First-principles data

Crystal & Space group & System & Method & Remark & Result \\
\hline
monoclinic Mg$_{15}$NiSi$_{16}$As$_{32}$ & P2 & - & DFT-r2SCAN & - & total magnetic moment per atom 0.00 Bohr magnetons per atom \\
triclinic Sr$_{5}$Bi$_{3}$O$_{12}$ & P$\bar{1}$ & - & DFT-r2SCAN & - & number of electrons in occupied 6s states per Bi atom 1.1; occupied Bi 6s band center relative to the Fermi level -9.48 eV; number of electrons in occupied 6p states per Bi atom 1.2; occupied Bi 6p band center relative to the Fermi level -4.60 eV; number of electrons in occupied 2p states per O atom 5.1; occupied O 2p band center relative to the Fermi level -2.60 eV \\
P63/mmc Mg(0001) on R-3m RbTmO2(0001), fit 3 & - & - & r²SCAN+rVV10 with HSE06 band edges & this method failed a lab check: a barrier's change between two metals on one substrate; 4f levels left out & n-SBH 4.34 eV; p-SBH 0.778 eV \\
wurtzite aluminium nitride & - & Ge substitutional on Al complexed with H at an interstitial site & DFT-HSE06 & - & (2+/0) transition level above the valence band 2.70 eV; (2+/0) transition level below the conduction band 2.90 eV; (0/2−) transition level above the valence band 5.11 eV; (0/2−) transition level below the conduction band 0.49 eV \\
orthorhombic AlB$_{2}$PAs$_{2}$ & Imm2 & - & DFT-r2SCAN & without LO-TO splitting & highest optical phonon frequency at Γ 703 1/cm \\
Sc8Ge3PS4 & R-3m & - & DFT-r2SCAN & - & partial DOS of Sc 3d states at E$_{F}$ per eV and Sc atom 0.29; partial DOS of Ge 4s states at E$_{F}$ per eV and Ge atom 0.001; partial DOS of Ge 4p states at E$_{F}$ per eV and Ge atom 0.16; partial DOS of P 3p states at E$_{F}$ per eV and P atom 0.046; partial DOS of S 3p states at E$_{F}$ per eV and S atom 0.045 \\
orthorhombic CaBi$_{2}$F$_{11}$ & Ibam & - & DFT-r2SCAN & - & interband imaginary permittivity ε″ at 3 eV 0.89; interband imaginary permittivity ε″ at 5 eV 0.35 \\
tetragonal La$_{2}$Pd$_{4}$PtGe$_{3}$ & P$\bar{4}$m2 & - & DFT-r2SCAN & - & optical reflectivity R at 450 nm 44 %; optical reflectivity R at 550 nm 53 %; optical reflectivity R at 633 nm 53 %; optical reflectivity R at 650 nm 54 % \\